triclinic C6H5FN2 (space group P-1); rVV10; unit cell volume (28 atoms) 281.4 Å³
C7H16N2O (space group P21212); r2SCAN+rVV10; unit cell volume (52 atoms) 410.3 Å³
tetragonal ordered Cs0.5Na0.5I (space group P4/nmm); PET-MAD-S 1.6 (machine-learned potential); unit cell volume (8 atoms) 378.7 Å³
tetragonal barium molybdenum nitride BaMoN2 (space group P4/nmm); PET-MAD-S 1.6 (machine-learned potential); conventional cell volume (Z = 2) 133.0 Å³